Computed values

formula; symmetry; theory; result
MgB7; Imma; r2SCAN; "cell volume V 503.7 Å³; number of atoms in the cell 64"
triclinic Lu8Ge3RuO20; P1; r2SCAN; "cell volume V 428.5 Å³; number of atoms in the cell 32"
cubic Fr2KYBr6; Fm-3m; MS1; cell volume V (Z = 4) 1697 Å³
tetragonal Cu3AsTe4; I-42m; r²SCAN+rVV10; "cell volume V 417.1 Å³; number of atoms in the cell 16"
stannite Cu2CdSiTe4; I-42m; HSE06; "cell volume V 452.3 Å³; number of formula units Z 2"
AlB2-type lutetium diboride; -; PBE+D3; "cell volume V 32.61 Å³; number of formula units Z 1; volume per atom 10.87 Å³"
RbAt; Fm-3m; r²SCAN+rVV10; "cell volume V (8 atoms) 416.7 Å³; volume per atom 52.09 Å³"
orthorhombic InGaAlAs3; Imm2; PBE; "cell volume V 305.6 Å³; number of formula units Z 2"
tetragonal SrPdPtSi2; I-4m2; r2SCAN; "cell volume V 185.2 Å³; number of formula units Z 2; volume per atom 18.52 Å³"
tetragonal V2Pt3; I4/mmm; LDA; cell volume V (Z = 2) 138.1 Å³
CoSi2; P6/mmm; GFN1-xTB (tight binding); "cell volume V 39.97 Å³; number of formula units Z 1; volume per atom 13.32 Å³"
tetragonal Co6PtNi; P4/mmm; vdW-DF-cx; cell volume V (8 atoms) 89.25 Å³
tetragonal MgPdIn; I4mm; r2SCAN; cell volume V (6 atoms) 108.1 Å³
rhombohedral TaNbCN; R3m; PBEsol; cell volume V (hexagonal axes, 12 atoms) 130.0 Å³
orthorhombic Tl2PbO3; Cmcm; PBEsol; cell volume V (Z = 4) 460.0 Å³
MgGaSiN3; P21; HSE06; "cell volume V 259.9 Å³; number of formula units Z 4"
monoclinic HfGe; P21/m; PBEsol; "cell volume V 71.10 Å³; number of atoms in the cell 4"
tetragonal indium monosulfide; I4/mmm; HSE06; "cell volume V 177.8 Å³; number of atoms in the cell 8"
Ga2PAs; Pmc21; BEEF-vdW; "cell volume V 180.0 Å³; number of formula units Z 2"
hexagonal Al2Ge; P63/mmc; r²SCAN+D3(BJ); "cell volume V (Z = 2) 131.2 Å³; volume per atom 21.86 Å³"
H-lanthanum borate; -; PBE; "cell volume V 131.5 Å³; number of atoms in the cell 10"
tetragonal U2RhC2; I4/mmm; CHGNet 0.3.0 (machine-learned potential); "cell volume V 150.3 Å³; number of atoms in the cell 10"
orthorhombic NaCuMoO4(OH); Pnma; r2SCAN; "cell volume V 433.4 Å³; number of formula units Z 4; volume per atom 12.04 Å³"
monoclinic Al4NP2As; Pm; SOGGA11; "cell volume V 142.7 Å³; number of atoms in the cell 8"
orthorhombic Y3Pt; Pnma; PBEsol; cell volume V (16 atoms) 426.0 Å³
rhombohedral Gd15MoO24; R-3; HSE06; "cell volume V (hexagonal axes) 1859 Å³; number of atoms in the cell 120; volume per atom 15.49 Å³"
trigonal Cr2WNi9; P-3m1; r2SCAN; "cell volume V 135.3 Å³; number of atoms in the cell 12"
rhombohedral SnPb4Se5; R-3m; HSE06; cell volume V (hexagonal axes, 30 atoms) 866.4 Å³
orthorhombic PbSn3Se4; Cmmm; optB88-vdW; "cell volume V 467.1 Å³; number of atoms in the cell 16; volume per atom 29.19 Å³"
Ca3SbIBr2; P4/mmm; optB88-vdW; "cell volume V 234.1 Å³; number of atoms in the cell 7"
tetragonal La2PSe; P4/mmm; PET-OMat-S (machine-learned potential); cell volume V (4 atoms) 111.8 Å³
orthorhombic Sc3Ir2Ag; Cmmm; r²SCAN+rVV10; "cell volume V 208.0 Å³; number of atoms in the cell 12"